Computed values

hexagonal Be(0001)/orthorhombic Si₂N₂O(010) contact by r²SCAN+rVV10 with HSE06 band edges (remark: this method failed a lab check: a barrier's change between two metals on one substrate) → electron barrier 3.47 eV, hole barrier 3.18 eV
fcc Au(111)/orthorhombic Ca₂Si(001) contact, lattice match 4 by r²SCAN+rVV10 with HSE06 band edges (remark: this method failed a lab check: a barrier's change between two metals on one substrate) → electron barrier 0.561 eV, hole barrier 0.116 eV
orthorhombic CaTi₂O₄(001)/orthorhombic InGaN₂(010) [wurtzite (10-10)] contact by r²SCAN+rVV10 with HSE06 band edges (remark: this method failed a lab check: a barrier's change between two metals on one substrate) → electron barrier -0.19 eV, hole barrier 1.79 eV
1L-SnS supported on HfN(100) by r²SCAN+rVV10 with HSE06 band edges (remark: the sheet didn't stay whole; this method failed a lab check: a barrier's change between two contacts, against spectra) → electron barrier 0.783 eV, hole barrier 1.36 eV
ZrNi₂Ga/BeTe(001) contact by r²SCAN with HSE06 band edges (remark: this method failed its lab check) → electron barrier 1.91 eV, hole barrier 0.50 eV
1L-MoS₂ channel with an a-Si₀.₆Ca₀.₄O₁.₆ dielectric by r²SCAN with hybrid band edges (remark: a learned potential made the glass; this method failed its lab check) → electron barrier 3.211 eV, hole barrier 2.586 eV
VPt2 on AlGaN2(000-1) by r²SCAN with HSE06 band edges (remark: this method failed its lab check) → electron barrier 1.76 eV, hole barrier 2.43 eV
Ru on Ga2AsSb(110) by r²SCAN with HSE06 band edges (remark: this method failed a lab check: a barrier's change between two contacts on one III–V crystal; this method failed a lab check: a barrier's change between two nitrides or other such compounds on Si or Ge) → electron barrier -0.0449 eV, hole barrier 0.457 eV